Simulation summary

| crystal | space group | theory | result |
|---|---|---|---|
| Mg$_{2}$Ti$_{5}$C$_{3}$ | No. 166 | r2SCAN | average QTAIM atomic volume of Mg 12.5 Å3; average QTAIM atomic volume of Ti 13.7 Å3; average QTAIM atomic volume of C 14.9 Å3 |
| CuMgCoF$_{6}$ | No. 15 | HSE06 | size of the largest magnetic moment inside any cobalt atomic sphere 2.63 Bohr magnetons; size of the largest magnetic moment inside any copper atomic sphere 0.84 Bohr magnetons |